First-principles data

MgAs4 in P41212
functional: HSE06 + SOC
intrinsic carrier concentration at 900 K: 3.4e+16 per cm³

InS in P63/mmc
functional: HSE06 + SOC
intrinsic carrier concentration at 900 K: 6.8e+14 per cm³

LaCuSi in P6_3/mmc
functional: r2SCAN + SOC
remark: The undoped crystal's own electrons and holes change the coefficient by 10 μV/K or more up to 10²¹ per cm³ at 300 K, up to 10²¹ at 600 K and up to 10²¹ at 900 K, and the second set's often at heavier doping and lower temperature too. Those values, of which some even have their sign reversed, hang on the overlap, and on giving electrons and holes the same relaxation time. r2SCAN can close a real gap. HSE06 gives these bands no gap
intrinsic carrier concentration at room temperature: 1.1e+21 per cm³
intrinsic carrier concentration at 600 K: 1.2e+21 per cm³
intrinsic carrier concentration at 900 K: 1.4e+21 per cm³

hafnium pentatelluride in Cmcm
functional: HSE06 + SOC
intrinsic carrier concentration at room temperature: 1.5e+18 per cm³
intrinsic carrier concentration at 600 K: 1.3e+19 per cm³
intrinsic carrier concentration at 900 K: 3.8e+19 per cm³